Computed values

Sr2MgPbS4 (space group P2/m)
functional: PET-OMAD-S (machine-learned potential)
bulk modulus B_0: 57 GPa